Computed values

BEEF-vdW run on Sn₂Al₂Mg₄CaSr (Amm2, No. 38) finished: volume of the conventional unit cell = 528.9 Å³, number of formula units Z = 2
PET-OMat-S (machine-learned potential) run on PtPdGe (P6₃mc, No. 186) finished: conventional cell volume = 97.70 Å³, number of formula units Z = 2
DFT (r2SCAN) run on ZrCdAg₂Se₂Te₂ (Fmm2, No. 42) finished: conventional cell volume (Z = 4) = 987.1 Å³
SevenNet-l3i5 (machine-learned potential) run on α-Ga₄GeO₈ (C2/m, No. 12) finished: unit cell volume (Z = 2) = 294.5 Å³
DFT (PBEsol) run on Ni₂PtCo (Pmmm, No. 47) finished: unit-cell volume = 46.86 Å³, number of formula units Z = 1, volume per atom = 11.71 Å³
DFT (r2SCAN) run on Co₂PtSi₆ (Immm, No. 71) finished: unit cell volume (18 atoms) = 243.2 Å³, volume per atom = 13.51 Å³
r²SCAN+U run on LiNiCrP₂O₈ (Pmma, No. 51) finished: cell volume = 261.0 Å³, number of atoms in the cell = 26
PET-OMat-S+D3(BJ) (machine-learned potential) run on chalcopyrite zinc silicon diarsenide (I4̄2d, No. 122) finished: unit cell volume (16 atoms) = 342.2 Å³
DFT (LDA) run on SnTi₃ (Pm3̄m, No. 221) finished: conventional cell volume = 67.45 Å³, number of formula units Z = 1
DFT (r2SCAN) run on Pd₂Re₅ (R3̄m, No. 166) finished: cell volume V (hexagonal axes, 21 atoms) = 309.1 Å³
SG4 run on V₂CGe (R3m, No. 160) finished: volume of the conventional unit cell (hexagonal axes) = 137.9 Å³, number of formula units Z = 3
DFT (r2SCAN) run on Zr₃Mg₂Sb₃N (P6₃/mcm, No. 193) finished: cell volume V = 354.8 Å³, number of atoms in the cell = 18
DFT (PBE) run on PtCaLiSb (F4̄3m, No. 216) finished: conventional cell volume (16 atoms) = 312.0 Å³, volume per atom = 19.50 Å³
DFT (r2SCAN) run on TlBaAs (P3m1, No. 156) finished: cell volume V = 101.4 Å³, number of atoms in the cell = 3
DFT (r2SCAN) run on CrNdOS₂ (C2/m, No. 12) finished: cell volume = 337.2 Å³, number of formula units Z = 4, volume per atom = 16.86 Å³
r²SCAN+D3(BJ) run on Pd4Te3SeI8 (Cm) finished: cell volume = 970.9 Å³, number of formula units Z = 2, volume per atom = 30.34 Å³